Compound	Space group	Method	Result
Cs₃LaF₆	P2₁/c, no. 14	PBE	unit cell volume 531.2 Å³; number of formula units Z 2
Mn₃Ni₄Al	Im-3m, no. 229	r2SCAN	unit cell volume (Z = 2) 196.6 Å³
Nb	Im-3m	LDA	unit cell volume 34.22 Å³; number of atoms in the cell 2; volume per atom 17.11 Å³
AsGaO₂S	P4mm, no. 99	PBEsol+D3(BJ)	unit cell volume 70.12 Å³; number of formula units Z 1
clinopyroxene MgGeO3	C2/c	PBEsol	unit cell volume (40 atoms) 441.3 Å³; volume per atom 11.03 Å³
TaNi₂Te₃	P2₁/m, no. 11	r2SCAN+rVV10	unit cell volume (12 atoms) 274.2 Å³; volume per atom 22.85 Å³
Mo4AlB3	I4/mcm	PBE	unit cell volume (Z = 4) 367.0 Å³
RuOsBe2Ge2	P4mm	r2SCAN	unit cell volume (Z = 1) 72.24 Å³; volume per atom 12.04 Å³
CdZn₄Te₅	P3m1, no. 156	Stillinger-Weber (force field)	unit cell volume 588.6 Å³; number of atoms in the cell 20
Fr2NbOF5	I4mm	r2SCAN+rVV10	unit cell volume 394.3 Å³; number of formula units Z 2; volume per atom 21.91 Å³
Na4OI2	I4/mmm	r2SCAN+rVV10	unit cell volume 335.3 Å³; number of formula units Z 2
rubidium hexafluoronickelate(IV)	Fm-3m, no. 225	r2SCAN	unit cell volume (36 atoms) 590.1 Å³
Fe₂PtPd	Pmmm, no. 47	PBEsol	unit cell volume (Z = 1) 53.30 Å³
Ag₃O₂	R-3m, no. 166	MACE-MPA-0 (machine-learned potential)	unit cell volume (hexagonal axes) 265.6 Å³; number of formula units Z 3
CsLiTeBr₂Cl₄	C2, no. 5	SevenNet-l3i5+D3(BJ) (machine-learned potential)	unit cell volume (Z = 2) 609.2 Å³; volume per atom 33.84 Å³
δ-Al3Ni2	P-3m1	HSE06	unit cell volume (5 atoms) 67.54 Å³; volume per atom 13.51 Å³